r2SCAN+D3(BJ) gives VMgI4 (P2/m, monoclinic) a unit-cell volume of 199.5 Å³ and a number of atoms in the cell of 6. DFT (r2SCAN) gives bismuth(III) phosphate (Cmcm, orthorhombic) a unit-cell volume of 320.8 Å³ and a number of atoms in the cell of 24. r2SCAN+rVV10 predicts that tellurium-I has a unit-cell volume (3 atoms) of 103.1 Å³. DFT (LDA) predicts that CoCa3C4 (C2/m, monoclinic) has a unit-cell volume (Z = 2) of 230.0 Å³ and a volume per atom of 14.38 Å³. optB88-vdW predicts that AgCu2W (P4/mmm, tetragonal) has a unit-cell volume (Z = 1) of 58.53 Å³. DFT-PBE predicts that Be3La2As2P2 (Amm2) has a unit-cell volume (18 atoms) of 418.7 Å³. DFT-PBEsol gives LaLu5Nb2O14 (C2/m) a unit-cell volume (44 atoms) of 558.4 Å³. DFT (r2SCAN) predicts that AlRaH5 (Pna2_1, orthorhombic) has a unit-cell volume (28 atoms) of 351.1 Å³. hybrid DFT (HSE06) gives PdTi5 (P4/mmm, tetragonal) a unit-cell volume of 99.99 Å³, a number of formula units Z of 1 and a volume per atom of 16.67 Å³. DFT-PBE predicts that L12 Al3Li has a unit-cell volume (Z = 1) of 65.19 Å³. SCAN+rVV10 predicts that Ge3Si5 (I-42m, tetragonal) has a unit-cell volume of 331.3 Å³, a number of atoms in the cell of 16 and a volume per atom of 20.71 Å³. MACE-MPA-0 (machine-learned potential) gives Mn6ZnSnC2 (P4/mmm) a unit-cell volume of 119.7 Å³ and a number of formula units Z of 1. r2SCAN+rVV10 gives BiPb2Te4 (R-3m, rhombohedral) a unit-cell volume (hexagonal axes, Z = 3) of 726.8 Å³ and a volume per atom of 34.61 Å³. PET-OMat-S (machine-learned potential) predicts that RhScS (F-43m, cubic) has a unit-cell volume of 209.5 Å³ and a number of atoms in the cell of 12. r2SCAN+rVV10 gives PdLi2F6 (P-31m, trigonal) a unit-cell volume of 100.7 Å³, a number of formula units Z of 1 and a volume per atom of 11.19 Å³. revPBE+D3(BJ) gives PbSnPBi (R3m, rhombohedral) a unit-cell volume (hexagonal axes, 12 atoms) of 444.7 Å³.